First-principles data

Q: What does r²SCAN give for orthorhombic AuSnIrSe₃ [Cmcm]?
A: The Au 5d electron count per atom (filled states) is 9.6, the mean energy of the filled gold 5d states measured from the Fermi level is -4.13 eV, the Sn 5s electron count per atom (filled states) is 1.6, the mean energy of the filled tin 5s states measured from the Fermi level is -6.93 eV, the Sn 5p electron count per atom (filled states) is 2.2 and the Ir 5d electron count per atom (filled states) is 7.7.

Task: estimate the r²SCAN result for monoclinic La₂AuSi₂ [C2/m].
Answer: Si 3p electron count per atom (filled states) 3.0 and mean energy of the filled silicon 3p states measured from the Fermi level -2.71 eV

Q: What does r²SCAN give for monoclinic CsAgIrF₆ [C2]?
A: The F 2p electron count per atom (filled states) is 5.6 and the centre of gravity of the occupied F 2p states with respect to the top of the valence band is -4.63 eV.

Task: estimate the r2SCAN+U result for TiNbO4 [Cmmm].
Answer: Ti 3d electron count per atom (filled states) 2.0, mean energy of the filled titanium 3d states measured from the Fermi level -4.73 eV, Nb 4d electron count per atom (filled states) 2.6, mean energy of the filled niobium 4d states measured from the Fermi level -6.29 eV, O 2p electron count per atom (filled states) 4.9 and mean energy of the filled oxygen 2p states measured from the Fermi level -5.51 eV

Task: estimate the r2SCAN+rVV10 result for KMnPSe5 [C2/m].
Answer: K 3p electron count per atom (filled states) 6.0, centre of gravity of the occupied K 3p states with respect to the top of the valence band -13.54 eV, Mn 3d electron count per atom (filled states) 5.4, centre of gravity of the occupied Mn 3d states with respect to the top of the valence band -3.26 eV, P 3p electron count per atom (filled states) 3.0 and Se 4p electron count per atom (filled states) 4.5

Q: What does r²SCAN give for monoclinic SrBe₆ON₄ [C2/c]?
A: The O 2p electron count per atom (filled states) is 5.1, the centre of gravity of the occupied O 2p states with respect to the top of the valence band is -3.59 eV, the N 2p electron count per atom (filled states) is 4.4 and the centre of gravity of the occupied N 2p states with respect to the top of the valence band is -2.93 eV.

Q: What does r2SCAN+U give for Ca3LaTi4O12 [Pm]?
A: The La 5d electron count per atom (filled states) is 1.2, the mean energy of the filled lanthanum 5d states measured from the Fermi level is -5.94 eV, the La 4f electron count per atom (filled states) is 0.2, the mean energy of the filled lanthanum 4f states measured from the Fermi level is -4.81 eV, the Ti 3d electron count per atom (filled states) is 2.0 and the mean energy of the filled titanium 3d states measured from the Fermi level is -5.94 eV.

Task: estimate the r2SCAN+U result for orthorhombic CuNiAuO₄ [Imma].
Answer: Cu 3d electron count per atom (filled states) 9.6, mean energy of the filled copper 3d states measured from the Fermi level -1.85 eV, Ni 3d electron count per atom (filled states) 8.2, mean energy of the filled nickel 3d states measured from the Fermi level -3.20 eV, Au 5d electron count per atom (filled states) 8.4 and mean energy of the filled gold 5d states measured from the Fermi level -6.07 eV

Q: What does r²SCAN give for monoclinic Cs₃HfF₇ [Cm]?
A: The Cs 5p electron count per atom (filled states) is 5.9, the centre of gravity of the occupied Cs 5p states with respect to the top of the valence band is -5.35 eV, the Hf 5d electron count per atom (filled states) is 1.4, the centre of gravity of the occupied Hf 5d states with respect to the top of the valence band is -2.85 eV, the F 2p electron count per atom (filled states) is 5.7 and the centre of gravity of the occupied F 2p states with respect to the top of the valence band is -1.79 eV.

Q: What does r2SCAN+rVV10 give for Bi4As2S3 [P-3m1]?
A: The Bi 6s electron count per atom (filled states) is 1.9, the centre of gravity of the occupied Bi 6s states with respect to the top of the valence band is -10.32 eV, the Bi 6p electron count per atom (filled states) is 2.4, the As 4s electron count per atom (filled states) is 1.7, the centre of gravity of the occupied As 4s states with respect to the top of the valence band is -10.08 eV and the As 4p electron count per atom (filled states) is 3.8.

Task: estimate the r²SCAN result for η-carbide Mo₃Ni₃C.
Answer: Mo 4d electron count per atom (filled states) 5.2, mean energy of the filled molybdenum 4d states measured from the Fermi level -3.06 eV, Ni 3d electron count per atom (filled states) 8.7, mean energy of the filled nickel 3d states measured from the Fermi level -2.32 eV, C 2p electron count per atom (filled states) 3.2 and mean energy of the filled carbon 2p states measured from the Fermi level -4.83 eV

Q: What does r²SCAN give for cubic ZrNb₂Ir [F4̄3m]?
A: The Zr 4d electron count per atom (filled states) is 3.1, the mean energy of the filled zirconium 4d states measured from the Fermi level is -2.25 eV, the Nb 4d electron count per atom (filled states) is 4.3, the mean energy of the filled niobium 4d states measured from the Fermi level is -1.86 eV, the Ir 5d electron count per atom (filled states) is 7.8 and the mean energy of the filled iridium 5d states measured from the Fermi level is -3.37 eV.

Task: estimate the r2SCAN+rVV10 result for tetragonal La₇SiBi₂N₂ [I4/mmm].
Answer: La 5d electron count per atom (filled states) 1.9, mean energy of the filled lanthanum 5d states measured from the Fermi level -2.16 eV, La 4f electron count per atom (filled states) 0.2, mean energy of the filled lanthanum 4f states measured from the Fermi level -2.02 eV, Si 3p electron count per atom (filled states) 2.9 and mean energy of the filled silicon 3p states measured from the Fermi level -1.92 eV

Task: estimate the r²SCAN result for monoclinic La₂Pt₆As [C2/m].
Answer: La 5d electron count per atom (filled states) 2.1, mean energy of the filled lanthanum 5d states measured from the Fermi level -3.54 eV, La 4f electron count per atom (filled states) 0.2, mean energy of the filled lanthanum 4f states measured from the Fermi level -2.68 eV, Pt 5d electron count per atom (filled states) 8.9 and mean energy of the filled platinum 5d states measured from the Fermi level -3.44 eV

Q: What does r2SCAN+rVV10 give for claudetite I (arsenious oxide)?
A: The As 4s electron count per atom (filled states) is 1.4, the centre of gravity of the occupied As 4s states with respect to the top of the valence band is -6.78 eV, the As 4p electron count per atom (filled states) is 1.7, the centre of gravity of the occupied As 4p states with respect to the top of the valence band is -3.67 eV, the O 2p electron count per atom (filled states) is 4.9 and the centre of gravity of the occupied O 2p states with respect to the top of the valence band is -3.25 eV.

Task: estimate the r²SCAN result for orthorhombic silver titanyl phosphate (AgTiO(PO₄)) [Pna2₁].
Answer: O 2p electron count per atom (filled states) 5.0 and centre of gravity of the occupied O 2p states with respect to the top of the valence band -3.43 eV